{"formula": "Ti₂Nb₈Mo", "sg": "C2/m", "xc": "r2SCAN", "energy above hull [meV/atom]": 21, "cohesive energy [eV/atom]": 6.05, "states at Fermi level [per eV per atom]": 1.23, "unenhanced Sommerfeld coefficient [mJ/(mol K²)]": 31.8, "density [g/cm³]": 8.03}
{"formula": "Ir2CuGe", "sg": "Fm-3m", "xc": "r2SCAN", "energy above hull [meV/atom]": 77, "cohesive energy [eV/atom]": 5.60, "states at Fermi level [per eV per atom]": 0.30, "unenhanced Sommerfeld coefficient [mJ/(mol K²)]": 2.80, "density [g/cm³]": 16.22, "formation energy with spin-orbit coupling [eV/atom]": -0.066}
{"formula": "Ti12CoZn3", "sg": "P4/mmm", "xc": "r2SCAN", "energy above hull [meV/atom]": 88, "cohesive energy [eV/atom]": 4.15, "states at Fermi level [per eV per atom]": 1.05, "unenhanced Sommerfeld coefficient [mJ/(mol K²)]": 39.7, "density [g/cm³]": 5.42}
{"formula": "Ta₂VB₄", "sg": "Immm", "xc": "r2SCAN", "energy above hull [meV/atom]": 50, "cohesive energy [eV/atom]": 7.27, "states at Fermi level [per eV per atom]": 0.34, "unenhanced Sommerfeld coefficient [mJ/(mol K²)]": 5.67, "density [g/cm³]": 11.03, "formation energy with spin-orbit coupling [eV/atom]": -0.796}
{"formula": "Mg₃Au₄Ga₄", "sg": "Immm", "xc": "r2SCAN", "energy above hull [meV/atom]": 46, "cohesive energy [eV/atom]": 3.11, "states at Fermi level [per eV per atom]": 0.31, "unenhanced Sommerfeld coefficient [mJ/(mol K²)]": 8.0, "density [g/cm³]": 9.40, "formation energy with spin-orbit coupling [eV/atom]": -0.391}
{"formula": "La2Ir3GaAl4", "sg": "P-4m2", "xc": "r2SCAN", "energy above hull [meV/atom]": 105, "cohesive energy [eV/atom]": 5.47, "states at Fermi level [per eV per atom]": 0.68, "unenhanced Sommerfeld coefficient [mJ/(mol K²)]": 16.0, "density [g/cm³]": 8.94, "formation energy with spin-orbit coupling [eV/atom]": -0.815}
{"formula": "Sr4Se3", "sg": "R-3m", "xc": "r²SCAN+rVV10", "energy above hull [meV/atom]": 45, "cohesive energy [eV/atom]": 4.27, "states at Fermi level [per eV per atom]": 0.20, "unenhanced Sommerfeld coefficient [mJ/(mol K²)]": 3.29, "density [g/cm³]": 4.06}
{"formula": "Hf₃Ag₄", "sg": "I4/mmm", "xc": "r2SCAN", "energy above hull [meV/atom]": 27, "cohesive energy [eV/atom]": 4.43, "states at Fermi level [per eV per atom]": 0.32, "unenhanced Sommerfeld coefficient [mJ/(mol K²)]": 5.32, "density [g/cm³]": 12.12, "formation energy with spin-orbit coupling [eV/atom]": -0.068}
{"formula": "Tl₃Pu₂ZrS₆", "sg": "C2/m", "xc": "r²SCAN+rVV10", "energy above hull [meV/atom]": 41, "cohesive energy [eV/atom]": 4.69, "states at Fermi level [per eV per atom]": 0.44, "unenhanced Sommerfeld coefficient [mJ/(mol K²)]": 12.4, "density [g/cm³]": 7.51, "formation energy with spin-orbit coupling [eV/atom]": -1.400}
{"formula": "Ce₃Tb₅N₈", "sg": "R3̄m", "xc": "r2SCAN", "energy above hull [meV/atom]": 8, "states at Fermi level [per eV per atom]": 0.38, "unenhanced Sommerfeld coefficient [mJ/(mol K²)]": 14.4, "density [g/cm³]": 8.93, "net moment without the 4f moments of Tb [μB per formula unit]": 0.00}
{"formula": "VRhPt₆", "sg": "P4/mmm", "xc": "r2SCAN", "energy above hull [meV/atom]": 47, "cohesive energy [eV/atom]": 5.80, "states at Fermi level [per eV per atom]": 1.30, "unenhanced Sommerfeld coefficient [mJ/(mol K²)]": 24.48, "density [g/cm³]": 18.54, "formation energy with spin-orbit coupling [eV/atom]": -0.267}
{"formula": "CoRh₂Zn", "sg": "P4/mmm", "xc": "r2SCAN", "energy above hull [meV/atom]": 16, "cohesive energy [eV/atom]": 4.49, "states at Fermi level [per eV per atom]": 0.62, "unenhanced Sommerfeld coefficient [mJ/(mol K²)]": 5.80, "density [g/cm³]": 10.39}
{"formula": "La₂BC", "sg": "C2/m", "xc": "r²SCAN+rVV10", "energy above hull [meV/atom]": 0.0, "cohesive energy [eV/atom]": 6.02, "states at Fermi level [per eV per atom]": 0.70, "unenhanced Sommerfeld coefficient [mJ/(mol K²)]": 6.56, "density [g/cm³]": 5.26}
{"formula": "Ru₃S₈", "sg": "R3̄", "xc": "r2SCAN", "energy above hull [meV/atom]": 84, "cohesive energy [eV/atom]": 4.36, "states at Fermi level [per eV per atom]": 0.50, "unenhanced Sommerfeld coefficient [mJ/(mol K²)]": 12.9, "density [g/cm³]": 5.08}
{"formula": "Ta₃Nb₄Au₂", "sg": "C2/m", "xc": "r2SCAN", "energy above hull [meV/atom]": 94, "cohesive energy [eV/atom]": 6.30, "states at Fermi level [per eV per atom]": 0.85, "unenhanced Sommerfeld coefficient [mJ/(mol K²)]": 17.91, "density [g/cm³]": 13.55, "formation energy with spin-orbit coupling [eV/atom]": -0.053}
{"formula": "Sc3RuPd2", "sg": "P4/mmm", "xc": "r2SCAN", "energy above hull [meV/atom]": 7, "cohesive energy [eV/atom]": 5.29, "states at Fermi level [per eV per atom]": 0.53, "unenhanced Sommerfeld coefficient [mJ/(mol K²)]": 7.50, "density [g/cm³]": 7.19}
{"formula": "CaAgIn₆", "sg": "P4/mmm", "xc": "r2SCAN", "energy above hull [meV/atom]": 44, "cohesive energy [eV/atom]": 2.62, "states at Fermi level [per eV per atom]": 0.33, "unenhanced Sommerfeld coefficient [mJ/(mol K²)]": 6.16, "density [g/cm³]": 6.54}
{"formula": "Zr₃Ti₃Ge₂P", "sg": "P6̄2m", "xc": "r2SCAN", "energy above hull [meV/atom]": 0.0, "cohesive energy [eV/atom]": 5.71, "states at Fermi level [per eV per atom]": 0.25, "unenhanced Sommerfeld coefficient [mJ/(mol K²)]": 5.22, "density [g/cm³]": 6.25}
{"formula": "TbCdCr2O8", "sg": "I-4m2", "xc": "r²SCAN+U", "energy above hull [meV/atom]": 27, "states at Fermi level [per eV per atom]": 0.08, "unenhanced Sommerfeld coefficient [mJ/(mol K²)]": 2.2, "density [g/cm³]": 5.27, "net moment without 4f moments [μB per formula unit]": 1}
{"formula": "ScAuAl4Ge2", "sg": "R-3m", "xc": "r2SCAN", "energy above hull [meV/atom]": 0.0, "cohesive energy [eV/atom]": 4.13, "states at Fermi level [per eV per atom]": 0.21, "unenhanced Sommerfeld coefficient [mJ/(mol K²)]": 4.00, "density [g/cm³]": 5.45, "formation energy with spin-orbit coupling [eV/atom]": -0.454}
{"formula": "Ti₃RhC", "sg": "Cmcm", "xc": "r2SCAN", "energy above hull [meV/atom]": 58, "cohesive energy [eV/atom]": 6.18, "states at Fermi level [per eV per atom]": 1.01, "unenhanced Sommerfeld coefficient [mJ/(mol K²)]": 11.90, "density [g/cm³]": 6.23}
{"formula": "SrPd₁₂Si₆", "sg": "R3̄m", "xc": "r2SCAN", "energy above hull [meV/atom]": 31, "cohesive energy [eV/atom]": 4.84, "states at Fermi level [per eV per atom]": 0.42, "unenhanced Sommerfeld coefficient [mJ/(mol K²)]": 18.6, "density [g/cm³]": 8.31}
{"formula": "Ca2ZnRuO6", "sg": "C2/m", "xc": "r2SCAN", "energy above hull [meV/atom]": 45, "cohesive energy [eV/atom]": 4.95, "states at Fermi level [per eV per atom]": 0.44, "unenhanced Sommerfeld coefficient [mJ/(mol K²)]": 10.3, "density [g/cm³]": 4.95}
{"formula": "ScMnFe₄", "sg": "F4̄3m", "xc": "r2SCAN", "energy above hull [meV/atom]": 71, "cohesive energy [eV/atom]": 4.33, "states at Fermi level [per eV per atom]": 1.28, "unenhanced Sommerfeld coefficient [mJ/(mol K²)]": 18.18, "density [g/cm³]": 6.39}
{"formula": "Ti₅Co₄Ga", "sg": "P4/mmm", "xc": "r2SCAN", "energy above hull [meV/atom]": 23, "cohesive energy [eV/atom]": 4.93, "states at Fermi level [per eV per atom]": 0.47, "unenhanced Sommerfeld coefficient [mJ/(mol K²)]": 11.1, "density [g/cm³]": 6.55}
{"formula": "NbAgZn₂", "sg": "P4/mmm", "xc": "r2SCAN", "energy above hull [meV/atom]": 86, "cohesive energy [eV/atom]": 3.15, "states at Fermi level [per eV per atom]": 0.36, "unenhanced Sommerfeld coefficient [mJ/(mol K²)]": 3.36, "density [g/cm³]": 8.77}
{"formula": "Ti₃SnCN", "sg": "P3̄m1", "xc": "r2SCAN", "energy above hull [meV/atom]": 38, "cohesive energy [eV/atom]": 6.10, "states at Fermi level [per eV per atom]": 0.46, "unenhanced Sommerfeld coefficient [mJ/(mol K²)]": 6.54, "density [g/cm³]": 6.16, "formation energy with spin-orbit coupling [eV/atom]": -1.144}
{"formula": "In3Ga12Al", "sg": "P4/mmm", "xc": "r2SCAN", "energy above hull [meV/atom]": 122, "cohesive energy [eV/atom]": 2.68, "states at Fermi level [per eV per atom]": 0.39, "unenhanced Sommerfeld coefficient [mJ/(mol K²)]": 14.7, "density [g/cm³]": 6.36}
{"formula": "ScPt₇Si₂", "sg": "I4/mmm", "xc": "r2SCAN", "energy above hull [meV/atom]": 2, "cohesive energy [eV/atom]": 6.25, "states at Fermi level [per eV per atom]": 0.26, "unenhanced Sommerfeld coefficient [mJ/(mol K²)]": 6.1, "density [g/cm³]": 15.63, "formation energy with spin-orbit coupling [eV/atom]": -0.902}
{"formula": "YAu₃Ga₃", "sg": "P2₁/m", "xc": "r2SCAN", "energy above hull [meV/atom]": 8, "cohesive energy [eV/atom]": 3.80, "states at Fermi level [per eV per atom]": 0.38, "unenhanced Sommerfeld coefficient [mJ/(mol K²)]": 6.30, "density [g/cm³]": 11.16, "formation energy with spin-orbit coupling [eV/atom]": -0.552}
{"formula": "Ti₃MoZn₂", "sg": "P4/mmm", "xc": "r2SCAN", "energy above hull [meV/atom]": 12, "cohesive energy [eV/atom]": 3.99, "states at Fermi level [per eV per atom]": 0.81, "unenhanced Sommerfeld coefficient [mJ/(mol K²)]": 11.46, "density [g/cm³]": 6.56}
{"formula": "Ag₂AuF₈", "sg": "C2/m", "xc": "r2SCAN", "energy above hull [meV/atom]": 44, "cohesive energy [eV/atom]": 2.66, "states at Fermi level [per eV per atom]": 0.20, "unenhanced Sommerfeld coefficient [mJ/(mol K²)]": 5.1, "density [g/cm³]": 5.87, "formation energy with spin-orbit coupling [eV/atom]": -1.214}